Ga3AlP4 (space group No. 160) by PET-MAD-S 1.6 (machine-learned potential) => unit cell volume (hexagonal axes) 487.1 Å³, number of formula units Z 3
Mn3ZnSSe3 (space group Pm) by PET-OMat-S (machine-learned potential) => unit cell volume 196.0 Å³, number of atoms in the cell 8